First-principles data

monoclinic LaAs2 (lanthanum arsenide) (P21/c, #14)
functional: Boltzmann equation in r2SCAN+rVV10
coherence fraction κ_C/(κ_P + κ_C) at 300 K in vdW-corrected r2SCAN: 2.41 %
max/min LTC anisotropy at 300 K (DFT-r2SCAN + BTE): 1.31
minimum principal component of κ_ph(300 K) from the BTE at the r²SCAN level: 3.93 W/mK
average frequency-normalised phonon broadening at 300 K from r2SCAN including dispersion interactions: 1.1 %
isotropic average of the lattice thermal conductivity tensor at 300 K (Boltzmann transport, r2SCAN meta-GGA): 4.58 W/mK

monoclinic Sr2ZnAsN (P21/m, #11)
functional: Boltzmann equation in r2SCAN+rVV10
coherence fraction κ_C/(κ_P + κ_C) at 300 K in vdW-corrected r2SCAN: 2.87 %
max/min LTC anisotropy at 300 K (DFT-r2SCAN + BTE): 2.05
minimum principal component of κ_ph(300 K) from the BTE at the r²SCAN level: 2.78 W/mK
average frequency-normalised phonon broadening at 300 K from r2SCAN including dispersion interactions: 1.5 %
isotropic average of the lattice thermal conductivity tensor at 300 K (Boltzmann transport, r2SCAN meta-GGA): 4.12 W/mK

rhombohedral Al2S3 (aluminum sulfide) (R-3c, #167)
functional: Boltzmann equation in r2SCAN+rVV10
coherence fraction κ_C/(κ_P + κ_C) at 300 K in vdW-corrected r2SCAN: 4.21 %
max/min LTC anisotropy at 300 K (DFT-r2SCAN + BTE): 1.37
minimum principal component of κ_ph(300 K) from the BTE at the r²SCAN level: 9.95 W/mK
average frequency-normalised phonon broadening at 300 K from r2SCAN including dispersion interactions: 1.1 %
isotropic average of the lattice thermal conductivity tensor at 300 K (Boltzmann transport, r2SCAN meta-GGA): 11.19 W/mK